At the r²SCAN+D3 level, a-Ge₁₁As₄₇Te₁₆.₄Se₂₅.₆ (at.%) (remark: a learned potential made the glass) shows a formation energy of 0.028 eV/atom.
At the DFT (r2SCAN) level, amorphous Si87Ti8Ta5 oxynitride with 6% N (remark: a learned potential made the glass) shows a formation energy of -2.783 eV/atom.
At the DFT (r2SCAN) level, a-Si₀.₆₅Ta₀.₃₅O₁.₅N₀.₄₅ (remark: a learned potential made the glass) shows a formation energy of -2.400 eV/atom.
At the DFT (r2SCAN) level, a-SiO₂–La₂O₃–Ta₂O₅ (80.2 mol% SiO₂, 15 mol% La₂O₃, 4.8 mol% Ta₂O₅) (remark: a learned potential made the glass) shows a formation energy of -3.120 eV/atom.
At the r²SCAN+D3 level, a-Ge₂₆Se₃₇S₃₇ (at.%) (remark: a learned potential made the glass) shows a formation energy of -0.173 eV/atom.
At the DFT (r2SCAN) level, a-SiO₂–Sc₂O₃–TiO₂ (84 mol% SiO₂, 10.5 mol% Sc₂O₃, 5.5 mol% TiO₂) (remark: a learned potential made the glass) shows a formation energy of -3.031 eV/atom.
At the DFT (r2SCAN) level, a-SiO₂–La₂O₃–SrO (66.3 mol% SiO₂, 12.4 mol% La₂O₃, 21.3 mol% SrO) (remark: a learned potential made the glass) shows a formation energy of -3.194 eV/atom.
According to r²SCAN+D3, a-Ge₁₀Si₁₈Sb₁₇Se₃₉S₁₅.₉ (at.%) (remark: a learned potential made the glass) has a formation energy of -0.296 eV/atom.
According to r²SCAN+D3, a-Ge₃₉Si₈Te₃₁.₃Se₂₁.₇ (at.%) (remark: a learned potential made the glass) has a formation energy of -0.043 eV/atom.